Computed values

| formula | symmetry | system | functional | result |
|---|---|---|---|---|
| Hf3CrAl2C2 | P3m1 | N_{C} (next to 3 Cr and 3 Hf), 1 out of 8 | r²SCAN | density of electronic states g(E) within roughly 0.4 eV on either side of the Fermi level 0.321 states/eV per atom; near-E_F spin polarization 7.90 %; total magnetic moment per cell 7.947 μB; maximum atom-resolved spin moment 2.150 μB |
| MgGeN2 | I-42d | - | r²SCAN | shear modulus 87 GPa; elastic modulus 222 GPa |